Calculated properties

[r2SCAN+rVV10] monoclinic Cs₂GeS₃ (space group C2/m): unit cell volume (24 atoms) = 800.6 Å³
[PET-OMat-S (machine-learned potential)] trigonal Ga₂AlSb₃ (space group P31m): unit cell volume = 361.4 Å³, number of formula units Z = 2
[LAK] trigonal Ba₂₄Ca₄₇Si₃P₄₆ (space group P31m): unit cell volume = 3755 Å³, number of formula units Z = 1
[SevenNet-l3i5 (machine-learned potential)] Mg6SeSTe4 (space group P3): unit cell volume (12 atoms) = 373.3 Å³
[HSE] orthorhombic ordered InP₀.₅As₀.₅ (space group Pmc2₁): unit cell volume = 216.0 Å³, number of atoms in the cell = 8, volume per atom = 27.00 Å³
[HSE] monoclinic Ca₂N₂S (space group C2/c): unit cell volume = 362.3 Å³, number of atoms in the cell = 20
[GGA-PBE] orthorhombic sodium lanthanum titanate (space group Amm2): unit cell volume (Z = 2) = 239.3 Å³
[MACE-MPA-0 (machine-learned potential)] SnSi9 (space group Cm): unit cell volume = 436.7 Å³, number of formula units Z = 2